Computed values

compound; space group; method; result
Ni(OH)3 (nickelic hydroxide); R3c; r²SCAN+U+rVV10; cell volume V (hexagonal axes, Z = 6) 288.1 Å³
CsC2N3 (caesium dicyanamide); P6_3/m; DFT (r2SCAN); "cell volume V 816.1 Å³; number of atoms in the cell 36"